Calculated properties

| Compound | Space group | Theory | Remark | Result |
|---|---|---|---|---|
| ordered Hf0.5Zr0.5Se0.5S2.5 | Pm | r2SCAN+rVV10 | - | exfoliation energy (E_exf) 19.9 meV Å⁻²; energy per atom required to isolate a layer from the bulk 46 meV/atom; interlayer binding energy for an energetically more favourable stacking 20.8 meV Å⁻² |
| Ti3PoCl7 | P3m1 | r2SCAN+U+rVV10 | - | exfoliation energy (E_exf) 9.8 meV Å⁻²; energy per atom required to isolate a layer from the bulk 41 meV/atom; interlayer binding energy for an energetically more favourable stacking 10.5 meV Å⁻² |
| NaBC6H3F5 | P21 | r2SCAN+rVV10 | - | exfoliation energy (E_exf) 11.8 meV Å⁻²; energy per atom required to isolate a layer from the bulk 10 meV/atom; single-layer ionisation potential 6.90 eV; electron affinity E_EA of the free-standing monolayer 2.64 eV |
| Sr(HSeO3)2 | P-1 | r2SCAN+rVV10 | - | exfoliation energy (E_exf) 34.3 meV Å⁻²; energy per atom required to isolate a layer from the bulk 64 meV/atom; single-layer ionisation potential 5.68 eV; electron affinity E_EA of the free-standing monolayer 0.77 eV; out-of-plane distance between a layer's outermost nuclei 8.25 Å |
| HoTe3 | Cmcm | r2SCAN+rVV10 | 4f levels left out | exfoliation energy (E_exf) 23.7 meV Å⁻²; energy per atom required to isolate a layer from the bulk 55 meV/atom; N(E_F) of the monolayer 0.19 per eV per atom; work function of the layer 4.94 eV; out-of-plane distance between a layer's outermost nuclei 9.03 Å |
| Sb2OSeS | C2/m | r2SCAN+rVV10 | - | exfoliation energy (E_exf) 24.7 meV Å⁻²; energy per atom required to isolate a layer from the bulk 103 meV/atom; single-layer ionisation potential 5.38 eV |
| ZrBi3 | P21/m | r2SCAN+D4 | - | exfoliation energy (E_exf) 27.0 meV Å⁻²; exfoliation energy excluding the vdW contribution 13.7 meV Å⁻² |
| UO2(OH)2 | Pbca | r2SCAN+rVV10 | - | exfoliation energy (E_exf) 37.5 meV Å⁻²; energy per atom required to isolate a layer from the bulk 93 meV/atom; single-layer ionisation potential 7.60 eV; electron affinity E_EA of the free-standing monolayer 4.64 eV |